First-principles data

r²SCAN with HSE06 band edges predicts that manganese replacing magnesium (Mn$_\text{Mg}$) in Cu$_{2}$MgSiS$_{4}$ in I$\bar{4}$2m (in the growth that favours it most) has a defect formation energy at the valence band maximum (q = -1) of 2.79 eV and a defect formation energy at the valence band maximum (q = -2) of 6.59 eV.
G₀W₀@r²SCAN (with r²SCAN's spin-orbit coupling added) predicts that BeGa$_{2}$SnP$_{4}$ (beryllium gallium tin phosphide) in I$\bar{4}$ has a calculated spin-orbit-corrected G0W0 minimum direct gap of 2.26 eV and a calculated difference between the direct and fundamental band gaps (G0W0+SOC) of 0.37 eV.
r²SCAN+rVV10 gives Sc5MgSb6 in C2/m a N_3d(E$_{F}$) of Sc in states/(eV·Sc atom) of 0.16, a N_5s(E$_{F}$) of Sb in states/(eV·Sb atom) of 0.004 and a N_5p(E$_{F}$) of Sb in states/(eV·Sb atom) of 0.26.
LDA predicts that Cu2ZnCl4 in P-42m has an average volume per atom of 19.6 Å³/atom.